Computed values

We ran RPA+ on HSE06's orbitals on Ni migration by the interstitial mechanism in Y2O3 (bixbyite, charge 0) (remark: this method missed its lab check) and found that its three-dimensional diffusion barrier is 1.53 eV.
When TiRuCuSn (I-4m2) (on the lattice of TiRuIrSn) is calculated with LAK, the theoretical bandgap is 0.00 eV.